Calculated properties

With r²SCAN, we obtain for palladium selenite (PdSeO3) (Pnma, No. 62) a G-modulus of 31.4 GPa, a modulus of elasticity in tension of 72.2 GPa, a transverse contraction ratio of 0.15, a theoretical density of 5.58 g/cm3, a bulk modulus (K) of 29.0 GPa and an elastic anisotropy (universal index) of 1.9.
With HSE06, we obtain for a K3GeO3NH2(011) slab (P-1, No. 2) (H termination above K, from the bulk band edges) an E_vac − E_CBM of -0.44 eV.
Calculations on KCsH2I4 (I422, No. 97) with vdW-DF-cx yield a min. optical phonon freq. at Γ (imag. as negative) of 14.71 cm⁻¹.
With r²SCAN, we obtain for Ga2Ca (P63/mmc, No. 194) a reflectance at a wavelength of 450 nm of 66 %, a reflectance at a wavelength of 550 nm of 71 %, a reflectance at a wavelength of 633 nm of 67 % and a reflectance at a wavelength of 650 nm of 66 %.
Calculations on NiCu2Zn (P4/mmm) with r²SCAN (remark: metallic, and in good metals electrons carry most of the heat) yield an electronic thermal conductivity from the Wiedemann–Franz law at room temperature of 180 W/(m K), a Pugh ratio (K/G) of 2.40, a longitudinal sound velocity of 5.36 km s⁻¹, a shear wave velocity of 2.77 km s⁻¹, a mean sound velocity v_m of 3.10 km s⁻¹, a Debye characteristic temperature of 409 K and a κ_min of 1.2 W/(m K).
With r²SCAN+U, we obtain for xanthiosite (nickel(II) arsenate) an energy above the convex hull of 0.0 meV/atom and a theoretical density of 5.35 g/cm3. Experiment gives it a density of 5.388 g/cm³ (xanthiosite, X-ray density).
With PET-OMat-S (machine-learned potential), we obtain for Pt3SiGe (Cmcm, No. 63) a bulk modulus B_0 of 177 GPa.
With r²SCAN+rVV10 with HSE06 band edges, we obtain for S on O's site in Pd(IO3)2 (Pbca) (site 8c at 0.12 0.68 0.61, in equilibrium with the phases into which the crystal would decompose) a formation energy with the Fermi level at midgap of 5.93 eV.
With r²SCAN+rVV10, we obtain for In(101) on MoC(10−10) (tungsten carbide structure) a separation work of 2.08 J m⁻², a W_adh (upper limit 2 × metal surface energy) of 1.03 J m⁻², a contact angle θ of 0 deg and an interfacial distance of 2.14 angstrom.
Calculations on indium on the zirconium site in ordered Hf0.5Zr0.5O2 (Cmmm, No. 65) with HSE06 (remark: further charges may be stable) yield a PL FWHM (300 K, electron capture, initial charge 0) of 0.74 eV.
Calculations on BiK5O5 (C2, No. 5) with r²SCAN yield an energy above the convex hull of 41 meV/atom, an E_coh of 3.27 eV atom⁻¹, a theoretical density of 3.70 g/cm3 and an energy of formation including the spin-orbit interaction of -1.342 eV atom⁻¹.
With r²SCAN's bands fitted to HSE06's (with spin-orbit coupling), we obtain for CdI2-type tin diselenide (temperature: 300, bands: hse06, doping: 19) a bandgap of the input band structure (HSE06 with spin-orbit coupling, negative if the bands overlap) of 1.07 eV.
With r²SCAN, we obtain for Sr6Au2O (P21/c) a cell volume per atom of 33.2 Å3/atom.
With r²SCAN, we obtain for a Co2Fe2Ge(0001) slab (R-3m, No. 166) (Ge termination above Co and, on the other side, Co termination above Fe) an average surface energy of 2.18 J m⁻² and an average isotropic surface stress (positive = tensile) of 1.8 N/m.
Calculations on a PtMnBaO6(11-20) slab (P312, No. 149) (film thickness 7.7 Å) with PBEsol+SOC (remark: doubtful: it includes the strain energy of another functional's geometry) yield a surface formation energy of 0.92 J m⁻².
With r²SCAN, we obtain for Ru3AlNi2 (P3m1) a min. optical phonon freq. at Γ (imag. as negative) of 83.22 cm⁻¹.
Calculations on GaAuHf (P-62m, No. 189) with MACE-MPA-0 (machine-learned potential) (remark: without LO-TO splitting) yield a highest-frequency Γ mode without LO–TO splitting of 179 cm⁻¹.
With r²SCAN+rVV10, harmonic, we obtain for In5LiSe4S4 (F-43m, No. 216) a frequency of the lowest-lying optic mode at the Brillouin-zone centre (r²SCAN, imaginary taken as negative) of 37 cm⁻¹, a highest optical phonon frequency at the Gamma point calculated with r2SCAN without LO/TO splitting of 399 cm⁻¹, a lowest cell-doubling phonon frequency (r2SCAN, negative if imaginary) of 32 cm⁻¹, a most negative vibrational frequency with the r2SCAN meta-GGA (0 if all frequencies are real) of 0 cm⁻¹, a maximum phonon energy ħω_max (r²SCAN) of 409 cm⁻¹ and a mode-averaged phonon frequency ω_avg from the r2SCAN meta-GGA of 175 cm⁻¹.
Calculations on a titanium vacancy in Ti3Pb2O8 (C2/m, No. 12) (4h position, fractional coordinates 0, 0.26, 0.5) with r²SCAN+rVV10 with HSE06 band edges (remark: further charges may be stable) yield a ZPL position for electron capture by a center of charge -2 of 2.10 eV and an average vibrational quantum for electron capture by a centre of charge -2 of 61 meV.
Calculations on In8Ba8O19 (Cm, No. 8) with r²SCAN yield a cell volume per atom of 17.4 Å3/atom.
With r²SCAN + spin-orbit coupling, we obtain for n-type carriers in MgBaTe2O7 (Ama2, No. 40) a Seebeck coefficient S at room temperature and doping concentration 1e+18 cm⁻³ of -582 μV/K, a Seebeck coefficient S at room temperature and doping concentration 1e+19 cm⁻³ of -383 μV/K, a Seebeck coefficient S at room temperature and doping concentration 1e+20 cm⁻³ of -187 μV/K and a Seebeck coefficient S at room temperature and doping concentration 1e+21 cm⁻³ of -35 μV/K.
With r²SCAN, we obtain for CaCuAlSi2 (I-4m2) an ε′(633 nm) of 14 and an imaginary part of the dielectric function at 633 nm of 18.
With PBEsol+SOC, we obtain for CdCu2Ce2 (Immm, No. 71) a N(E) within ~0.2 eV of E_F of 2.635 states/eV per atom, a largest on-site spin moment of 0.598 μ_B and a maximum on-site orbital magnetic moment (absolute value) of 0.310 μ_B.
Calculations on EuGdP2O8 (I-4m2, No. 119) with r²SCAN yield a magnetic polarization J of 1.01 T.
With r²SCAN+rVV10, we obtain for Hg(CF3SO3)2·2H2O (P-1) an energy above the convex hull of 135 meV/atom, an E_coh of 3.94 eV atom⁻¹, a theoretical density of 3.30 g/cm3 and an energy of formation including the spin-orbit interaction of -1.344 eV atom⁻¹.
Calculations on a thortveitite-type manganese pyroarsenate(001) slab (half a plane of Mn termination above 2 O) with r²SCAN+U yield a mean of the two principal surface stresses (tension positive) of -0.7 N/m.
Calculations on ZnSc2C (P63/mmc, No. 194) with r²SCAN yield a ρ × λ (worst axis) of 113 ×10⁻¹⁶ Ω m².
Calculations on PtNbS3Se (P3m1, No. 156) with GFN1-xTB (tight binding) (remark: doubtful: it relaxed to a cell whose proportions differ from the given one's by over 8%) yield a N(E) within ~0.2 eV of E_F of 1.172 states/eV per atom.
Calculations on Ca2Co2As2N (C2/m) with r²SCAN yield a mean Bader atomic volume of calcium of 13.1 Å³, a mean Bader atomic volume of cobalt of 12.6 Å³, a mean Bader atomic volume of arsenic of 26.3 Å³ and a mean Bader atomic volume of nitrogen of 14.1 Å³.
Calculations on spinel CrFeZnO4 (Imma, No. 74) (T = 300 K) with r²SCAN+U yield a grain-interior phonon thermal conductivity parallel to a at 100 nm grain size of 10 W/(m K), a single-grain lattice thermal conductivity κ_l (b axis, 100 nm grain) of 12 W/(m K) and a single-grain lattice thermal conductivity κ_l (c axis, 100 nm grain) of 9.2 W/(m K).
With r²SCAN, we obtain for V2Nb2C3 (C2/m, No. 12) an orbital-resolved DOS at E_F for Nb 4d (eV⁻¹ per Nb atom) of 0.51, an orbital-resolved DOS at E_F for V 3d (eV⁻¹ per V atom) of 1.04 and an orbital-resolved DOS at E_F for C 2p (eV⁻¹ per C atom) of 0.090.
Calculations on ZrTi2Ni2Pd2As4 (Pm) with r²SCAN (remark: metallic, and in good metals electrons carry most of the heat) yield a Pugh ratio (K/G) of 2.35, a longitudinal sound velocity of 5.41 km s⁻¹, a shear wave velocity of 2.82 km s⁻¹, a mean sound velocity v_m of 3.15 km s⁻¹, a Debye characteristic temperature of 371 K and a κ_min of 0.96 W/(m K).